First-principles data

According to HSE06 hybrid DFT, the (010) surface of Ga2AlB2P5 (Cm) (7.1 Å film) has a calculated band gap of 1.62 eV.
At the HSE06 hybrid DFT level, phosphorus oxynitride (No. 9) shows a calculated band gap of 6.74 eV.
At the HSE06 hybrid DFT level, Ag3TlGa2S6 (No. 82) (constrained to the Ag3TlGa2Se6 lattice) shows a calculated band gap of 1.18 eV.
According to HSE06+D3(BJ), C6H12O2 (No. 2) has a calculated band gap of 7.24 eV.
At the HSE06 hybrid DFT level, a disordered solid solution of Cu2ZnGeTe3.917S0.083 (No. 82) shows a calculated band gap of 0.56 eV.
According to HSE06 hybrid DFT, Cr2VTe4 (No. 8) has a calculated band gap of 0.00 eV.
At the BEEF-vdW level, As4SeS3Br4 (Cm) shows a calculated band gap of 1.54 eV.
At the r2SCAN meta-GGA level, SrNiCu (No. 187) shows a calculated band gap of 0.00 eV.
In the lab, BaTa2O6 (orthorhombic) shows a band gap of 4.1 eV. At the HSE06 hybrid DFT level, barium metatantalate (No. 162) shows a calculated band gap of 5.96 eV.
At the HSE06 hybrid DFT level, K2PaNpSe4 (No. 10) shows a calculated band gap of 0.00 eV.
At the HSE06 hybrid DFT level, Ba2Mg2Zn2B3As4N3 (No. 150) shows a calculated band gap of 1.52 eV.
According to HSE06 hybrid DFT, the (11-20) facet of GaBN2 (No. 156) (t_film = 5.7 Å) has a calculated band gap of 3.16 eV.
According to HSE06 hybrid DFT, NbTeSeI2 (No. 12) has a calculated band gap of 1.24 eV.
According to GW (G₀W₀@r²SCAN), Y2ZnS4 (No. 227) has a calculated band gap of 2.19 eV.
According to r2SCAN meta-GGA, Hf4NbPd3 (No. 123) has a calculated band gap of 0.00 eV.
Experiment gives MgTe (phase not stated) a band gap of 3.49 eV. At the HSE06+D3 level, magnesium telluride (No. 129) shows a calculated band gap of 2.66 eV.
According to HSE06 hybrid DFT, CuMoSe3Te (No. 6) has a calculated band gap of 0.00 eV.
At the HSE06 hybrid DFT level, the (101) facet of Ti4Ru5Ge (No. 123) (t_film = 9.0 Å) shows a calculated band gap of 0.00 eV.
According to HSE12s, Ba3SrMg4 (No. 123) (ε_[001] = +3%, uniaxial) has a calculated band gap of 0.00 eV.
According to r2SCAN meta-GGA, NaLiCu2O4 (No. 8) has a calculated band gap of 0.35 eV.
According to HSE06 hybrid DFT, Sr2ScSbO6 (No. 87) (under biaxial strain of +0.8% in the (110) plane) has a calculated band gap of 5.53 eV.
At the DFT-LDA level, Ga2S2Te (I41md) shows a calculated band gap of 1.87 eV.
According to TM, Hf2Ir3 (No. 139) has a calculated band gap of 0.00 eV.
At the r²SCAN+U level, BaLaCrTiO6 (F-43m) shows a calculated band gap of 2.14 eV.